| compound | symmetry | case | theory | remark | result |
|---|---|---|---|---|---|
| monoclinic NdRuSi2 | P21/m, monoclinic | - | DFT-r2SCAN | - | small-sphere absorption in water over the 400–700 nm range 13 μm²/μm³; small-sphere absorption in water over the 700–1350 nm range 6.9 μm²/μm³ |
| a-SnGeSbTe (atomic ratio Sn:Ge:Sb:Te = 12:30:19:39) | - | - | r2SCAN+rVV10 | a learned potential made the glass | harmonic specific heat at 100 K 0.183 J g⁻¹ K⁻¹; harmonic specific heat at 150 K 0.205 J g⁻¹ K⁻¹; harmonic specific heat at 200 K 0.215 J g⁻¹ K⁻¹; harmonic specific heat at 250 K 0.220 J g⁻¹ K⁻¹; harmonic specific heat at 300 K 0.222 J g⁻¹ K⁻¹; harmonic specific heat at 400 K 0.225 J g⁻¹ K⁻¹ |
| CaCoOsO6 | P312 | 189Os Mössbauer spectrum | DFT-r2SCAN | - | Os IS (vs. 189Ir source) -1.70 mm/s |
| 2H-tungsten disulfide | - | S-site vacancy (V_S), in the growth that favours it most | r2SCAN+rVV10 with HSE06 band edges | - | ΔE_f(q = 0) with the Fermi energy at the VBM 1.92 eV; ΔE_f(q = -1) with the Fermi energy at the VBM 3.16 eV; ΔE_f(q = -2) with the Fermi energy at the VBM 4.97 eV |
| triclinic Cu4P3Se4 | P-1, triclinic | - | DFT-r2SCAN | - | rms displacement u_rms of Se along [100] at T = 298 K 0.110 angstrom; rms displacement of Se along the b axis at 298 K 0.102 angstrom; 298 K rms displacement ⟨u_c²⟩^(1/2) of selenium atoms 0.108 angstrom |
| orthorhombic Hf(SO4)2·4H2O | Fddd, orthorhombic | - | r2SCAN+rVV10 | - | hydrostatic pressure coefficient of the energy gap 63.3 meV/GPa; computed hydrostatic deformation potential of the gap (dE_g/dlnV) -4.09 eV; computed slope of the minimum direct gap vs. ln(V/V_0) -4.05 eV; incompressibility K 64.6 GPa |
| yavapaiite-type BaGe(PO4)2 | C2/m | - | GW (G0W0@r2SCAN) | - | computed E_g^dir 8.08 eV; Z factor at the valence band edge 0.81; CBM quasiparticle weight Z 0.85; computed E_g^SOC 7.99 eV; computed lowest direct energy gap with spin–orbit effects 8.08 eV |
| triclinic Ti5Cr | P-1, triclinic | - | DFT-HSE06 | - | ΔH_f 0.23 eV atom⁻¹ |
| 2H-silver indium oxide | - | positive charge carriers (holes) | r2SCAN with spin–orbit coupling | The undoped crystal's own electrons and holes change the coefficient by 10 μV/K or more up to 10¹⁸ per cm³ at 600 K and up to 10¹⁹ at 900 K, and the second set's often at heavier doping and lower temperature too. Those values, of which some even have their sign reversed, hang on the gap, and on giving electrons and holes the same relaxation time. r2SCAN usually makes a gap too narrow. HSE06 gives these bands a gap of 1.64 eV | Seebeck coefficient at 300 K and a carrier concentration of 1e+18 cm⁻³ 785 μV K⁻¹; Seebeck coefficient at 300 K and a carrier concentration of 1e+19 cm⁻³ 586 μV K⁻¹; Seebeck coefficient at 300 K and a carrier concentration of 1e+20 cm⁻³ 388 μV K⁻¹; Seebeck coefficient at 300 K and a carrier concentration of 1e+21 cm⁻³ 188 μV K⁻¹ |
| wurtzite aluminum nitride | P63mc, hexagonal | interstitial Pt (Pt_i) | r2SCAN with HSE06 band edges | further charges may be stable | (4+/3+) level relative to the valence band maximum 0.55 eV; (4+/3+) level's depth below the conduction band minimum 5.05 eV; (3+/2+) level relative to the valence band maximum 1.36 eV; (3+/2+) level's depth below the conduction band minimum 4.24 eV; (2+/+) level relative to the valence band maximum 1.46 eV; (2+/+) level's depth below the conduction band minimum 4.13 eV |
| KSi2P3 | C2/c | O on P's site, site 8f at 0.17 0.06 0.94 | DFT-HSE06 | - | (+/0) level relative to the valence band maximum 1.64 eV; donor ionization energy (+/0) 0.04 eV |
| monoclinic Ta4BeSi3As4 | Pm, monoclinic | (10-2) facet | DFT-r2SCAN | - | surface energy per unit area 1.72 J m⁻² |
| cubic Eu3S4 (europium(II,III) sulfide) | I-43d, cubic | - | vdW-DF3-opt2 | - | net spin moment 2.71 μ_B/atom |
| AgCu2RuF8 | P-1 | - | DFT-r2SCAN | - | computed band gap E_g 0.14 eV |
| MoxTa1−xB (x = 0.733) | Cmcm, orthorhombic | randomly substituted solid solution | DFT-r2SCAN | - | ΔH_f -0.61 eV atom⁻¹ |
| rhombohedral Sr2PdCu | R3m, rhombohedral | -2% biaxial strain in the (11-20) plane | DFT-PBEsol | - | mean atomic volume 30.2 Å3/atom |
| monoclinic K2ZrF6 (potassium hexafluorozirconate) | C2/c, monoclinic | at 300 K | DFT-r2SCAN | - | 3rd-order/2nd-order force ratio in percent for thermal displacements with classical statistics 18; percentage contribution of four-phonon processes to the scattering of heat-carrying phonons 18; percentage contribution of tunneling to thermal conductivity 33 |
| cubic MgZrAuZn | F-43m, cubic | on the lattice of MgZrAuAg | DFT-HSE06 | - | wavenumber of the lowest-lying optical phonon at the Brillouin zone centre (negative if imaginary) 92.50 cm-1 |
| MgAl2Te2Se2 | P1 | - | r2SCAN+rVV10 | - | energy separation between the two highest valence bands 0.19 eV |
| HgGeS | P21/m | - | DFT-HSE06 | - | computed E_g^dir 1.57 eV |
| orthorhombic RuOs2 | Cmcm, orthorhombic | - | DFT-r2SCAN | - | bulk modulus K 401 GPa |
| tetragonal Ti4TaCo3 | P4/mmm, tetragonal | - | PET-OMat-S (machine-learned potential) | - | wavenumber of the lowest-lying optical phonon at the Brillouin zone centre (negative if imaginary) 65.87 cm-1 |
| La2O2(SO4) | C2/c | F on O's site, site 8f at 0.25 0.49 0.62 | r2SCAN with HSE06 band edges | - | (+/0) level relative to the valence band maximum 5.77 eV; donor ionization energy (+/0) 1.02 eV; acceptor ionization energy (0/−) 6.26 eV; (0/−) level's depth below the conduction band minimum 0.53 eV |
| orthorhombic Ba3Sb4 | Fdd2, orthorhombic | (101) facet, Sb termination above Sb and 2 Ba, from the bulk band edges | r2SCAN+rVV10 | - | surface ionization potential (IP) 3.74 eV |
| monoclinic C5HBrClN3S | P21/c, monoclinic | - | r2SCAN+rVV10 | - | average partial charge on carbon by Bader partitioning 0.49 e; average partial charge on hydrogen by Bader partitioning 0.13 e; average partial charge on nitrogen by Bader partitioning -1.31 e; average partial charge on sulfur by Bader partitioning 1.54 e; average partial charge on bromine by Bader partitioning -0.01 e; average partial charge on chlorine by Bader partitioning -0.20 e |
| ScCo2Ga3 | P6/mmm | - | DFT-r2SCAN | - | partial DOS of Sc 3d states at E_F per eV and Sc atom 0.68; partial DOS of Co 3d states at E_F per eV and Co atom 1.19; partial DOS of Ga 4s states at E_F per eV and Ga atom 0.011; partial DOS of Ga 4p states at E_F per eV and Ga atom 0.21 |
| rhombohedral InGa3N2As2 | R3m, rhombohedral | - | PET-MAD-S 1.6 (machine-learned potential) | without LO-TO splitting | maximum zone-center phonon frequency (no LO-TO splitting) 575 cm-1 |
| rhombohedral COSe | R3m, rhombohedral | - | vdW-DF3-opt1 | - | mean atomic volume 21.6 Å3/atom |
| tetragonal VNiIrGa | I-4m2, tetragonal | - | DFT-r2SCAN | - | reflectance dip wavelength 690 nm; R_min at the reflectivity dip 52 % |
| trigonal CoAl5 | P-3m1, trigonal | - | PBEsol+DMFT | - | max. long-lived d moment (PM state) 0.365 μ_B; highest instantaneous on-site magnetic moment of the d electrons 1.425 μ_B; ratio of the quasiparticle effective mass to the band mass 1.460 |
| orthorhombic Li2SrSnTe2Se2 | Fmm2, orthorhombic | - | WC | doubtful: it includes the strain energy of another functional's geometry | formation energy referenced to the I-42m phases of Li2SrSnSe4 and Li2SrSnTe4 12.90 meV atom⁻¹ |
| monoclinic Zr5N2 | C2/c, monoclinic | (112) facet | DFT-r2SCAN | - | WF 3.75 eV |